## Ba3Si6O9N4 in P3
r²SCAN results
average on-site harmonic force constant for barium: 95 N/m
average on-site harmonic force constant for silicon: 670 N/m
average on-site harmonic force constant for oxygen: 298 N/m
average on-site harmonic force constant for nitrogen: 454 N/m

## Ba2CuO2Cl in R-3m
r²SCAN results
average on-site harmonic force constant for barium: 96 N/m
average on-site harmonic force constant for copper: 211 N/m
average on-site harmonic force constant for oxygen: 152 N/m
average on-site harmonic force constant for chlorine: 35 N/m

## Ti3Ba4O10 in Fmm2
r²SCAN results
average on-site harmonic force constant for barium: 128 N/m
average on-site harmonic force constant for titanium: 321 N/m
average on-site harmonic force constant for oxygen: 156 N/m

## W2GaLiO8 in P2/c
r²SCAN results
average on-site harmonic force constant for lithium: 36 N/m
average on-site harmonic force constant for gallium: 241 N/m
average on-site harmonic force constant for tungsten: 768 N/m
average on-site harmonic force constant for oxygen: 273 N/m